First-principles data

PET-OMat-S (machine-learned potential) gives Ca10MgCd intermetallic [I4/mmm, #139] a shear sound speed (polycrystalline) of 2.250 km/s and an elastic-constant Debye temperature TD of 221.8 K. r²SCAN+rVV10 gives CaCN2(01-12) [R-3m] on a SrTiO3(100) [Pm-3m] substrate a work per unit area to separate the interface into two free surfaces of 1.11 J m⁻², a shortest nearest-neighbor distance across the interface of 2.22 Å and an interface dipole potential step ΔV of -1.00 eV. DFT (r2SCAN) predicts that Sr2SiTeSe3 [P21/m, #11] has a hole eff. mass (directional harmonic avg.) of 0.598 mₑ. DFT (r2SCAN) gives La5CO4 [Immm, #71] a spectral width of the indefinite-permittivity range of 0.00 eV and an interband ε2 averaged over 800–2500 nm of 8.5. HISS predicts that CsIF6 [R-3, #148] (+2% biaxial strain in the (10-10) plane, other dimensions held) has a computed lowest direct bandgap of 5.818 eV. r²SCAN+D3 predicts that RhBi2 [Fm-3m] has a bulk modulus K of 101 GPa. DFT (r2SCAN) gives BaAu4Al8Si (barium gold aluminum silicide) [I4/mmm, #139] a NN Au–Al separation of 2.60 Å, a NN Al–Si separation of 2.62 Å and a NN Ba–Si separation of 3.34 Å. DFT (r2SCAN) gives NaMn2Cr3S8 [R3m] a mean Bader charge on sodium atoms of 0.83 e, a mean Bader charge on manganese atoms of 1.30 e, a mean Bader charge on chromium atoms of 1.42 e and a mean Bader charge on sulfur atoms of -0.96 e. hybrid DFT (HSE06) predicts that ZnErAsO [P4/nmm, #129] (remark: 4f levels left out) has a computed band gap of 1.73 eV. r²SCAN with HSE06 band edges predicts that a vacancy on the S sublattice in Zn3Se2S [Cc, #9] has an E(2+/0) - E_VBM of 1.37 eV, an E_CBM - E(2+/0) of 1.30 eV, an E(0/2-) - E_VBM of 2.39 eV and an E_CBM - E(0/2-) of 0.29 eV. SCAN+rVV10 gives MgZn4O5 (magnesium zinc oxide) [C2/m, #12] (remark: doubtful: it includes the strain energy of another functional's geometry) a formation energy from the elements of -1.89 eV/atom. hybrid DFT (HSE06) predicts that ZrCoSi (zirconium cobalt silicide) [Pnma, #62] (+2.4% biaxial strain in the (010) plane) has a computed band gap of 0.00 eV. DFT (r2SCAN) predicts that Sn16PoS31 [R3m, #160] has a formation energy from the elements of -0.47 eV/atom. PET-MAD-S 1.6 (machine-learned potential) gives PbSr2RhO5 (lead strontium rhodium oxide) [Immm, #71] a lowest zone-center optical phonon frequency (negative if imaginary) of -139.7 cm-1. hybrid DFT (HSE06) gives K2CdO10Se2 [P-1, #2] a maximum absolute local magnetic moment on O (atomic-sphere integration) of 0.56 Bohr magnetons. DFT (PBEsol) gives MgH4O2Br2 [C2/m, #12] a lowest zone-center optical phonon frequency (negative if imaginary) of 44.89 cm-1, a ⟨ε∞⟩ of 2.710 and a direction-averaged n(0) of 1.646. r²SCAN + spin-orbit coupling gives hole transport in Ba2LaNbO6 (barium lanthanum niobium oxide) [C2/m, #12] a thermopower at 300 K for a doping level of 1e+18 cm⁻³ of 756 uV/K, a thermopower at 300 K for a doping level of 1e+19 cm⁻³ of 558 uV/K, a thermopower at 300 K for a doping level of 1e+20 cm⁻³ of 360 uV/K and a thermopower at 300 K for a doping level of 1e+21 cm⁻³ of 168 uV/K. hybrid DFT (HSE06) gives NaCs2GeSb2 [Ibam, #72] a computed band gap of 0.00 eV. DFT (r2SCAN) predicts that Zr3Cu3O (zirconium copper oxide) [Fd-3m, #227] has a density of electronic states at εF of 0.74 per eV per atom. DFT (r2SCAN) predicts that Rh4Zn2InGa [P4/mmm] has an elastic tensor component C11 of 319 GPa, an elastic tensor component C12 of 112 GPa, an elastic tensor component C13 of 151 GPa, an elastic tensor component C33 of 279 GPa, an elastic tensor component C44 of 105 GPa and an elastic tensor component C66 of 67.9 GPa. DFT (r2SCAN) gives IrAu8 intermetallic [I4/mmm, #139] a formation energy from the elements of 0.16 eV/atom. hybrid DFT (HSE06) predicts that BaV7O9 [P4/mmm] has a maximum absolute local magnetic moment on V (atomic-sphere integration) of 1.49 Bohr magnetons. DFT (r2SCAN) predicts that the (102) surface of ZnGeAsP [I212121] has a surface energy of 0.81 J m⁻². hybrid DFT (HSE06) predicts that Fe2P3O12 [R-3c, #167] has a maximum absolute local magnetic moment on Fe (atomic-sphere integration) of 4.09 Bohr magnetons and a maximum absolute local magnetic moment on O (atomic-sphere integration) of 0.29 Bohr magnetons.